[DFT-r2SCAN] Ca₅SiO₄(PO₄)₂ (space group P2₁2₁2₁, No. 19): m_e* along b = 0.57 m₀, electron effective mass along the a axis = 0.57 m₀, electron effective mass along [001] = 0.62 m₀
[DFT-HSE06] Ca4ZrPd5 (space group P4/mmm), (101) surface, 10.1 Å film: work function φ = 3.4 eV
[DFT-r2SCAN] Y₂Pt₄InSi₃ (space group P-4m2, No. 115): distance between the nearest platinum and silicon atoms = 2.33 Å, distance between the nearest platinum and indium atoms = 2.63 Å, distance between the nearest yttrium and platinum atoms = 3.15 Å
[r2SCAN+rVV10] P4/mmm MnAl(101) on Fm-3m Rb2Te(110) (remark: this method failed a lab check: work of separation): work of separation per unit area = 0.58 J/m^2